First-principles data

Crystal  Symmetry  Case  Method  Remark  Result
Zn4SeS3  P-43m, #215  for T = 300 K  DFT (r2SCAN)  -  median MFP of heat-carrying phonons 320 nm; median group velocity of heat-carrying phonons 2.8 km s⁻¹; median relaxation time τ of the heat carriers 86 ps
Hf2Ti3Ge4  P21/c, #14  -  r2SCAN+SOC  doubtful: it includes the strain energy of another functional's geometry  heat of formation -0.82 eV per atom
beta-BiFeO3(100)  -  outermost layer 2 O, subsurface Bi  r2SCAN+U  -  γ_surf 0.85 J/m2
ErCoSi2  Cmcm  neutral Er vacancy, Er-rich  DFT (r2SCAN)  -  formation enthalpy 4.74 eV